According to r²SCAN+rVV10 with HSE06 band edges, MoW2Se2S4 (P-6m2) (remark: only lower bounds) has a p-type pinning level above the valence band edge of -2.16 eV and an n-type Fermi-level limit below the conduction band edge of -1.19 eV. At the PBEsol+SOC level, Heusler Cu2HfAl (Fm-3m) shows a plasma frequency of 5.7 eV, an rms electron speed at EF of 0.76 ×10⁶ m/s, a D(EF) including both spins of 0.31 per eV per atom, a λ of 0.33, a transport e-ph coupling strength (λtr) of 0.38 and an energy below which phonons contribute 50% of the transport coupling constant λtr of 9.7 meV. At the r²SCAN+rVV10 level, Ga2AgAsSe2 (I-4m2) shows a Vzz(As) of 0.25 ×10²¹ V/m², a η of the EFG at As of 0.00, a modulus of the arsenic nuclear quadrupole coupling e²Qq/h of 1.91 MHz, a maximum arsenic nuclear quadrupole resonance (NQR) frequency of 0.954 MHz, a Vzz(Se) of -23.7 ×10²¹ V/m² and a η of the EFG at Se of 0.55. At the r2SCAN level, Co3Ge2Si (P-6) (spin-orbit: if heavy) shows an electrical resistivity due to phonon scattering at 300 K in the direction of highest conductivity (r²SCAN plus any spin-orbit coupling correction) of 2.57 μΩ·cm, a resistivity along the most resistive direction divided by that along the least resistive (r²SCAN, any spin-orbit correction included) of 24.15, a phonon-limited resistivity at 77 K from the Ziman formula (r2SCAN, including any spin-orbit correction) of 0.94 μΩ·cm, a temperature coefficient of the phonon-limited resistivity at 300 K (r2SCAN, with any spin-orbit correction) of 0.378 % per K, a r2SCAN Drude scattering time τ of electrons at 300 K, including any SOC correction of 26.2 fs and a plasma frequency (r2SCAN, with any SOC correction) of 5.12 eV.